Computed values

[r2SCAN] NiAuSb₄ (P2₁/c): elastic constant C46 = 0.9 GPa
[r2SCAN] Ca₂CoPt₃Ge₄ (P-4m2): elastic constant C11 = 157 GPa, elastic constant C12 = 70.3 GPa, elastic constant C13 = 103 GPa, elastic constant C33 = 170 GPa, elastic constant C44 = 42.7 GPa, elastic constant C66 = 29.4 GPa
[r2SCAN] Y₆Pt₂Al (Immm): elastic constant C44 = 27.9 GPa, elastic constant C55 = 26.3 GPa, elastic constant C66 = 29.9 GPa
[r2SCAN] NiCu₂P (R3m): elastic constant C11 = 239 GPa, elastic constant C12 = 180 GPa, elastic constant C13 = 91.8 GPa, elastic constant C33 = 195 GPa, elastic constant C44 = 45.2 GPa, elastic constant C14 = -6.1 GPa
[r2SCAN+rVV10] C32H36FeN4 (P-1): elastic constant C44 = 4.4 GPa, elastic constant C55 = 4.2 GPa, elastic constant C66 = 13.0 GPa, elastic constant C14 = -3.1 GPa, elastic constant C15 = -2.1 GPa, elastic constant C16 = 6.1 GPa
[r2SCAN] Ag3SI (R3): elastic constant C11 = 68.7 GPa, elastic constant C12 = 43.4 GPa, elastic constant C13 = 36.6 GPa, elastic constant C33 = 58.8 GPa, elastic constant C44 = 8.6 GPa, elastic constant C14 = 0.5 GPa
[r2SCAN] Ca₂NiPt₄Si₃ (P-4m2) (remark: elastically unstable): elastic constant C11 = 169 GPa, elastic constant C12 = 87.8 GPa, elastic constant C13 = 142 GPa, elastic constant C33 = 200 GPa, elastic constant C44 = 34.3 GPa, elastic constant C66 = -11.7 GPa
[r2SCAN] BaPdCuSb2 (P4/nmm): elastic constant C11 = 103 GPa, elastic constant C12 = 49.2 GPa, elastic constant C13 = 54.3 GPa, elastic constant C33 = 106 GPa, elastic constant C44 = 32.1 GPa, elastic constant C66 = 29.3 GPa
[r2SCAN] Ta₆Ga₅ (P6₃/mmc): elastic constant C11 = 278 GPa, elastic constant C12 = 128 GPa, elastic constant C13 = 111 GPa, elastic constant C33 = 334 GPa, elastic constant C44 = 104 GPa
[r2SCAN] Ca₃Si₃O₈(OH)₂ (P-1): elastic constant C45 = 0.6 GPa, elastic constant C46 = 7.1 GPa, elastic constant C56 = -1.6 GPa
[r2SCAN] ScFeSi₂ (Pbam): elastic constant C44 = 81.0 GPa, elastic constant C55 = 113 GPa, elastic constant C66 = 87.2 GPa
[r2SCAN] γ-MgH₂ (Pbcn): elastic constant C11 = 85.9 GPa, elastic constant C12 = 33.7 GPa, elastic constant C13 = 34.6 GPa, elastic constant C22 = 92.5 GPa, elastic constant C23 = 18.6 GPa, elastic constant C33 = 107 GPa